Simulation summary

[HSE06] Sr2CuO2Br2 (I4/mmm): energy of formation = -2.07 eV per atom